DFT results

CaBe2Ge2-type Co₂UP₂ by r2SCAN → phonon entropy S_ph(50 K) 9.0 J/(mol K), phonon entropy S_ph(100 K) 36.0 J/(mol K), phonon entropy S_ph(200 K) 90.5 J/(mol K), phonon entropy S_ph(298 K) 132.0 J/(mol K), phonon entropy S_ph(600 K) 213.5 J/(mol K), phonon entropy S_ph(1000 K) 276.0 J/(mol K)
NiPtMo₂ (Pmmm) by PBEsol+DMFT → linear specific heat coefficient γ 8.724 mJ/(mol K²)
SnCe₃K₃Se₈ (R3̄m) by r²SCAN+rVV10 → hull distance 44 meV atom⁻¹, cohesive energy (E_coh) 4.39 eV per atom, density of states at the Fermi level 0.83 per eV per atom, unrenormalized Sommerfeld coefficient γ_0 29.4 mJ/(mol K²), mass density 4.46 g/cm³, formation enthalpy with spin-orbit coupling -1.666 eV per atom
NbPdNiTe₃ (P2₁/m) by r²SCAN+rVV10 → hull distance 30 meV atom⁻¹, cohesive energy (E_coh) 4.37 eV per atom, density of states at the Fermi level 0.44 per eV per atom, unrenormalized Sommerfeld coefficient γ_0 6.30 mJ/(mol K²), mass density 7.48 g/cm³, formation enthalpy with spin-orbit coupling -0.424 eV per atom
NiFeB (Pnma) by r2SCAN → hull distance 7 meV atom⁻¹, cohesive energy (E_coh) 5.43 eV per atom, density of states at the Fermi level 0.38 per eV per atom, unrenormalized Sommerfeld coefficient γ_0 2.67 mJ/(mol K²), mass density 7.69 g/cm³
HfMn2P2, (100) film, about 8 Å thick (on the ordered crystal's own axes), with Re for the outermost Mn by PBEsol+DMFT → linear specific heat coefficient γ 10.175 mJ/(mol K²)
FeGaAl (I4mm), at 4 GPa by PBEsol+DMFT → linear specific heat coefficient γ 1.260 mJ/(mol K²)
Ni₃Cr₄Sc₂C₃ (C2/c) by r2SCAN → hull distance 16 meV atom⁻¹, cohesive energy (E_coh) 5.15 eV per atom, density of states at the Fermi level 0.63 per eV per atom, unrenormalized Sommerfeld coefficient γ_0 17.8 mJ/(mol K²), mass density 6.18 g/cm³
La2O(CN2)2 (C2/c) by r2SCAN → heat capacity at constant volume (50 K) 29.7 J/(mol K), heat capacity at constant volume (100 K) 79.2 J/(mol K), heat capacity at constant volume (200 K) 132.3 J/(mol K), heat capacity at constant volume (298 K) 157.5 J/(mol K), heat capacity at constant volume (600 K) 191.7 J/(mol K), heat capacity at constant volume (1000 K) 207.9 J/(mol K)
Zn₈Cu₅Mn (C2) by r2SCAN → hull distance 79 meV atom⁻¹, cohesive energy (E_coh) 2.51 eV per atom, density of states at the Fermi level 0.24 per eV per atom, unrenormalized Sommerfeld coefficient γ_0 7.8 mJ/(mol K²), mass density 7.87 g/cm³
BaBiSbO6 (P-31c) by r2SCAN → phonon entropy S_ph(50 K) 24.3 J/(mol K), phonon entropy S_ph(100 K) 65.7 J/(mol K), phonon entropy S_ph(200 K) 141.3 J/(mol K), phonon entropy S_ph(298 K) 204.3 J/(mol K), phonon entropy S_ph(600 K) 341.1 J/(mol K), phonon entropy S_ph(1000 K) 450.0 J/(mol K)
Rh₃VLa₂As₄ (P4̄m2) by r2SCAN → hull distance 41 meV atom⁻¹, cohesive energy (E_coh) 5.08 eV per atom, density of states at the Fermi level 0.39 per eV per atom, unrenormalized Sommerfeld coefficient γ_0 9.1 mJ/(mol K²), mass density 8.21 g/cm³
Fe₄YB (P6/mmm) by r2SCAN → hull distance 22 meV atom⁻¹, cohesive energy (E_coh) 4.99 eV per atom, density of states at the Fermi level 0.39 per eV per atom, unrenormalized Sommerfeld coefficient γ_0 5.52 mJ/(mol K²), mass density 6.81 g/cm³
Y₂CTe (R3̄m) by r2SCAN → hull distance 6 meV atom⁻¹, cohesive energy (E_coh) 5.62 eV per atom, density of states at the Fermi level 0.08 per eV per atom, unrenormalized Sommerfeld coefficient γ_0 0.76 mJ/(mol K²), mass density 5.88 g/cm³, formation enthalpy with spin-orbit coupling -1.082 eV per atom
NaHg6F12 (R-3) by r2SCAN → hull distance 37 meV atom⁻¹, cohesive energy (E_coh) 2.45 eV per atom, density of states at the Fermi level 0.08 per eV per atom, unrenormalized Sommerfeld coefficient γ_0 3.4 mJ/(mol K²), mass density 8.22 g/cm³, formation enthalpy with spin-orbit coupling -1.670 eV per atom
Ba2HgBiAs (Cmc21) by r²SCAN+rVV10 → hull distance 10 meV atom⁻¹, cohesive energy (E_coh) 3.16 eV per atom, density of states at the Fermi level 0.012 per eV per atom, unrenormalized Sommerfeld coefficient γ_0 0.15 mJ/(mol K²), mass density 7.14 g/cm³, formation enthalpy with spin-orbit coupling -1.018 eV per atom
Ti2MnPdSb2 (R3m) by r2SCAN → hull distance 30 meV atom⁻¹, cohesive energy (E_coh) 4.16 eV per atom, density of states at the Fermi level 0.36 per eV per atom, unrenormalized Sommerfeld coefficient γ_0 5.10 mJ/(mol K²), mass density 7.21 g/cm³, formation enthalpy with spin-orbit coupling -0.527 eV per atom
Rh₂YSi (P6₃/mmc) by r2SCAN → hull distance 21 meV atom⁻¹, cohesive energy (E_coh) 5.99 eV per atom, density of states at the Fermi level 0.34 per eV per atom, unrenormalized Sommerfeld coefficient γ_0 3.16 mJ/(mol K²), mass density 8.11 g/cm³
HfCoLa₂O₆ (P2₁/c) by r²SCAN+U → phonon entropy S_ph(50 K) 18 J/(mol K), phonon entropy S_ph(100 K) 65 J/(mol K), phonon entropy S_ph(200 K) 159 J/(mol K), phonon entropy S_ph(298 K) 235 J/(mol K), phonon entropy S_ph(600 K) 392 J/(mol K), phonon entropy S_ph(1000 K) 515 J/(mol K)
ZrScYO₅ (P31m) by PET-MAD, harmonic, at constant volume, on a structure that the potential relaxed and DFT didn't → harmonic heat capacity at 298 K by a learned potential 154.4 J/(mol K)
Fe₄TeSe₃ (Amm2) by r²SCAN+rVV10 → heat capacity at constant volume (50 K) 61.6 J/(mol K), heat capacity at constant volume (100 K) 126.4 J/(mol K), heat capacity at constant volume (200 K) 174.4 J/(mol K), heat capacity at constant volume (298 K) 187.2 J/(mol K), heat capacity at constant volume (600 K) 196.8 J/(mol K), heat capacity at constant volume (1000 K) 198.4 J/(mol K)
PdFeSbO₆ (P3̄1c) by r²SCAN+U → phonon entropy S_ph(50 K) 5.4 J/(mol K), phonon entropy S_ph(100 K) 27.9 J/(mol K), phonon entropy S_ph(200 K) 88.2 J/(mol K), phonon entropy S_ph(298 K) 144.9 J/(mol K), phonon entropy S_ph(600 K) 276.3 J/(mol K), phonon entropy S_ph(1000 K) 384.3 J/(mol K)
Mn₂NiS₄ (C2/m) by r2SCAN → hull distance 52 meV atom⁻¹, cohesive energy (E_coh) 4.05 eV per atom, density of states at the Fermi level 0.40 per eV per atom, unrenormalized Sommerfeld coefficient γ_0 6.65 mJ/(mol K²), mass density 4.31 g/cm³
ZrMoSi2 (Pmm2) by PBEsol+DMFT (remark: doubtful: differences from other cells or methods may come from unequal k-meshes, smearings or other settings) → linear specific heat coefficient γ 4.360 mJ/(mol K²)